compound, space group, system, theory, remark, result
VNiRhZn, P4mm, -, r2SCAN, -, unscreened plasma energy of free electrons 2.82 eV; least unscreened plasma energy over polarisations 2.54 eV; lowest plasmon 13.41 eV; sunlight absorbed by an opaque piece 42 %; daylight through a 10 nm film 19 %; width of hyperbolic range 0.00 eV
Ba3SnTeS4, Cmcm, "Nd replacing Ba, site 4c at 0 0.05 0.25", r2SCAN+rVV10 with HSE06 band edges, -, zero phonon line (hole capture at charge -1) 1.55 eV; relaxation energy (hole capture at charge -1) 0.70 eV; mean phonon energy (hole capture at charge -1) 27 meV; lower bound on the Huang Rhys factor (hole capture at charge -1) 26.3; classical barrier to nonradiative capture (hole capture at charge -1) 0.26 eV; emission peak if radiative (hole capture at charge -1) 0.85 eV
P-3m1 SrMg2Bi2(0001) on P-3m1 SnS2(0001), -, -, r2SCAN+rVV10, -, work of separation 0.464 J/m²; shortest distance across 2.58 Å; interface dipole -1.20 eV
NaLi2Co(CO3)(PO4), P2_1, -, r2SCAN+U, -, hole mass (along b) 19 m_e
Ca4NdO(BO3)3, Cm, -, HSE06, 4f levels left out, calculated band gap 6.12 eV
Ta5Al3B, P6_3/mcm, -, r2SCAN, -, plasma frequency 2.77 eV; rms Fermi velocity 4.46 ×10⁵ m/s; resistivity times mean free path 29.6 ×10⁻¹⁶ Ω m²; lowest plasma frequency 2.49 eV; highest plasma frequency 3.26 eV; resistivity times mean free path along best axis 22.6 ×10⁻¹⁶ Ω m²
Y2NbS5, Pnma, no spin, r2SCAN+rVV10, -, volume 19.5 Å³/atom
mazorite (Ba3(PO4)2), -, "Na replacing Ba, site 6c at 0 0 0.21", r2SCAN with HSE06 band edges, -, transition level above valence band (0/-1) 1.24 eV; transition level below conduction band (0/-1) 5.76 eV
Li4GdTcO6, C2, -, r2SCAN shifted to the HSE06 gap, -, calculated onset above band gap 0.04 eV; onset of direct absorption at 10 per μm 2.03 eV; efficiency of an ideal solar cell 0.5 μm thick by direct absorption 11.8 %
Ba3Ni4In4, I-43m, -, r2SCAN, -, quadrupole coupling size (Ni) 1.53 MHz; highest NQR line (Ni) 0.765 MHz; field gradient Vzz (In) -18.5 ×10²¹ V/m²; field gradient's asymmetry (In) 0.00; quadrupole coupling size (In) 345 MHz; highest NQR line (In) 57.5 MHz
Pr3InO, Pm-3m, "(1 1 0) facet, top layer half a layer of Pr, then PrInO", r2SCAN, -, tensile surface stress averaged over directions 0.5 N/m
Ba4Pt, Pm-3m, -, LDA, -, calculated band gap 0.00 eV
Zr2ZnN, Cmcm, -, r2SCAN, -, superconducting gap 0.52 meV; gap spread 46 %; London penetration depth 80 nm; coherence length 87 nm; Sommerfeld coefficient with phonon enhancement 7.5 mJ/(K² mol of formula units); states of both spins at Fermi level 0.49 per eV per atom
Ti2Ta4VCr11, P3m1, -, r2SCAN, -, volume 13.6 Å³/atom
Pd4Pt5Cu2, C2/m, -, r2SCAN, -, volume 14.5 Å³/atom
SrCu2P2, P4/nmm, -, r2SCAN, -, colour CIELAB (L*) 59; colour CIELAB (a*) 15; colour CIELAB (b*) -8; colour CIELAB (C*) 17